Computed values

formula, space group, system, measured, functional, remark, magnetic moment per atom [μB/atom]
Mg2Mn3STe4, No. 160, -, -, LDA, not the ground state, 1.50
Ni6Sm3Sb5, No. 11, -, -, r2SCAN+rVV10, 4f moments left out, 0.00
Co2Fe2Mn3, No. 69, -, -, GGA-PBEsol, -, 1.49
UN, No. 166, -, -, r²SCAN, -, 0.00
Zn3Hg2Se5, No. 4, -, -, r2SCAN+rVV10, -, 0.00
NiPt7, No. 225, -, -, mBEEF, -, 0.30
W2SrO6, No. 12, -, -, r2SCAN+U, -, 0.22
V2GeO6, No. 12, FM ordering, -, GGA-PBEsol, -, 0.22
Pt2BiTe3, No. 156, -, -, r2SCAN+rVV10, -, 0.00
MnTiB2O6, No. 148, -, -, r2SCAN+U, -, 0.00
ZnRb3F6, No. 87, -, -, r²SCAN, -, 0.10
CrMnLiF6, No. 163, -, CrMnLiF6 (phase not stated): saturation moment per atom = 0.456 μB (4.2 K), r2SCAN+U, -, 0.89